DFT results

When TaHf₂SrN₅ (Cm, monoclinic) is calculated with DFT-PBEsol, the calculated density is 9.49 g/cm3.